(NH3OH)2TiF6·2H2O (P21/c) by r²SCAN+U+rVV10 → rigidity modulus 11.4 GPa, modulus of elasticity 30.4 GPa, Poisson's ratio σ 0.33, density 2.14 g cm⁻³, K 25.4 GPa, universal anisotropy factor A_U 1.5
monoclinic LaCrF7 (P2_1/c) by r²SCAN+U → valence band edge splitting ΔE_v between spin channels 1.31 eV, width of the fully spin-polarized energy window above the CBM 1.48 eV
monoclinic lanthanum pyrosilicate (La2Si2O7) (C2/m), electron transport by HSE06 + SOC → highest power factor normalised by the relaxation time at 300 K with a Seebeck coefficient of magnitude no less than 100 microvolts per K 3.2 ×10¹⁰ W/(m K² s), highest power factor normalised by the relaxation time at 600 K with a Seebeck coefficient of magnitude no less than 100 microvolts per K 8.5 ×10¹⁰ W/(m K² s)
tetragonal RhPt2(101) surface (I4_1/amd), 7.6 Å film by TM (remark: doubtful: it includes the strain energy of another functional's geometry) → surface energy 2.76 J m⁻²